r2SCAN+rVV10 gives CoGaSn2Sb3 (space group P-1) a magnetic moment of 0.00 μB per formula unit.
HSEsol predicts that ZnTaO3 (space group P-1) has a magnetic moment of 0.00 μB per formula unit.
r2SCAN+rVV10 predicts that SrCu2TiS4 (space group P2221) has a magnetic moment of 0.00 μB per formula unit.
DFT-PBEsol gives MnP-type IrSi (space group Pnma) a magnetic moment of 0.00 μB per formula unit.
DFT-r2SCAN predicts that Hg3Tl4Pb3 (space group P63mc) has a magnetic moment of 0.00 μB per formula unit.
r2SCAN+U gives MgVP2O7 (space group P-1) a magnetic moment of 0.00 μB per formula unit.
DFT-r2SCAN predicts that Cs4InGa3Se8 (space group Cc) has a magnetic moment of 0.00 μB per formula unit.
r2SCAN+rVV10 predicts that Ag3Au3Sb2S6 (space group P1) has a magnetic moment of 0.00 μB per formula unit.
DFT-r2SCAN gives LaTiTaO6 (space group P-31m) a magnetic moment of 0.00 μB per formula unit.
PBEsol+U predicts that LaCrCl2F4 (space group I4/mmm) (remark: another spin order may be lower) has a magnetic moment of 3.00 μB per formula unit.
r2SCAN+rVV10 predicts that PbIF (space group R-3m) has a magnetic moment of 0.00 μB per formula unit.
DFT-PBEsol predicts that Sr2CoVO6 (space group P4/mmm) (remark: another spin order may be lower) has a magnetic moment of 1.95 μB per formula unit.